Calculations on hexagonal DyY₉FeIn₃ (P6₃/mmc) with PBE yield a unit cell dimension a of 9.727 Å and a lattice parameter c of 9.704 Å.